Crystal	Symmetry	Method	Distance to the convex hull [meV/atom]	Cohesive energy [eV/atom]	Density of states at the Fermi energy [per eV per atom]	γ_bare [mJ/(mol K²)]	Crystallographic density D_x [g/cm3]	Formation energy E_f calculated with spin–orbit coupling (SOC) [eV/atom]
Pd4AlSn	#62	r2SCAN	29	4.52	0.33	4.68	9.98	-0.643